When CsNbCl6 [R-3, #148] is calculated with PET-MAD-S 1.6 (machine-learned potential), the unit cell volume (hexagonal axes, Z = 3) is 713.5 Å³. When GaBNP [P-6m2] is calculated with optB86b-vdW, the unit cell volume is 62.93 Å³ and the number of formula units Z is 1.